First-principles data

| formula | space group | case | theory | lowest optical-branch frequency at the BZ center (negative for an imaginary mode) [cm^-1] |
|---|---|---|---|---|
| NiBi2 intermetallic | C2/m | +2.4% uniaxial strain along [001] | PBEsol | 51.73 |